Calculated properties

Compound	Symmetry	System	Functional	out-of-plane strain ε⊥ for the (0001) orientation [%]
SrCuTeO6	P-31c	+1.6% (0001) biaxial strain	DFT-r2SCAN	-1.527